Simulation summary

Compound, Symmetry, Functional, Result
CeRh3B2, "P6/mmm, #191", r²SCAN, permittivity at 633 nm (ε1) -1.1; permittivity at 633 nm (ε2) 20
Mg30AlVO32, P4/mmm, r2SCAN+U, net moment 0.0 μB per atom